DFT results

crystal, symmetry, system, functional, result
Ba2 O5 W1, Pnma, uniaxial strain ε = +3% along [001], PET-MAD-S 1.6 (machine-learned potential), V/N 15.5 Å3/atom
O8 S1 Sb2 Te1, P1̄, holes, r2SCAN + spin-orbit coupling, peak τ-scaled power factor σS²/τ at 300 K 5.1 ×10¹⁰ W/(m K² s)